First-principles data

O8 Sn1 W3 in Immm, no. 71 / PBE / unit-cell volume (24 atoms): 286.1 Å³
IrCo2NiSi8 in R3m / PBE / unit cell volume (hexagonal axes, 36 atoms): 490.4 Å³